Computed values

At the r²SCAN with HSE06 band edges level, the V_O defect in Hf2Ba3O7 (I4/mmm, no. 139) (2b site (0, 0, 0.5)) (remark: further charges may be stable) shows a charge-state transition level (+2/+1) referenced to the VBM of 3.31 eV, a charge-state transition level (+2/+1) under the CBM of 1.87 eV, a charge-state transition level (+1/0) referenced to the VBM of 4.34 eV and a charge-state transition level (+1/0) under the CBM of 0.85 eV.

At the r²SCAN+rVV10 level, orthorhombic silicon diarsenide (calculated at 600 K) shows a median v_g of heat-carrying phonons along the direction of lowest κ of 0.88 km/s and a median relaxation time τ of the heat carriers in the most thermally resistive direction of 26 ps.